Y₂Mg₇Sn in P4/mmm, No. 123
functional: r2SCAN meta-GGA
unit cell volume: 490.4 Å³
number of atoms in the cell: 20
volume per atom: 24.52 Å³

Pb₂SeTe in Imma, No. 74
functional: r2SCAN meta-GGA
unit cell volume: 1031 Å³
number of atoms in the cell: 32

InBAl₂N₄ in P-42m, No. 111
functional: r2SCAN meta-GGA
unit cell volume: 81.97 Å³
number of atoms in the cell: 8

HfTiN₂ in I4₁/amd, No. 141
functional: r2SCAN meta-GGA
unit cell volume (16 atoms): 170.6 Å³